Compound & Functional & Remark & Effective work function [eV] \\
\hline
Pb$_3$Ba on top of Al$_2$O$_3$ & r2SCAN & a learned potential made the glass; this method failed a lab check: effective work function on HfO₂ & 3.44 \\